DFT results

Q: What does r²SCAN+rVV10 give for IrO2(100) on a cubic ZnS(110) substrate?
A: The shortest distance across is 1.94 Å and the interface dipole is 0.76 eV.

Task: estimate the r²SCAN+rVV10 result for Y2C(0001) on an InSe(0001) [P6_3/mmc] substrate.
Answer: shortest distance across 2.80 Å and interface dipole -0.889 eV

Q: What does r²SCAN+rVV10 give for TaNi2(001) on a 6H SiC(10-10) substrate?
A: The shortest distance across is 2.02 Å and the interface dipole is -0.07 eV.

Task: estimate the r²SCAN+rVV10 result for InGaP2(001) [zincblende (100)] on a ZnSe(100) substrate, lattice match 2.
Answer: shortest distance across 2.32 Å

Task: estimate the r²SCAN+rVV10 result for Pd16S7(110) on a SnTe(110) substrate.
Answer: shortest distance across 2.57 Å and interface dipole 0.31 eV

Task: estimate the r²SCAN+rVV10 result for Fddd TiSi2(001) on P63/mmc MnTe(0001).
Answer: shortest distance across 2.56 Å and interface dipole -1.72 eV

Task: estimate the r²SCAN+rVV10 result for NiGe(001) on an AlGaN2(100) [wurtzite (11-20)] substrate.
Answer: shortest distance across 1.94 Å and interface dipole -0.0632 eV

Q: What does r²SCAN+rVV10 give for tetragonal YSi2(103) on a CaMg2Sb2(0001) substrate?
A: The shortest distance across is 2.62 Å and the interface dipole is 0.773 eV.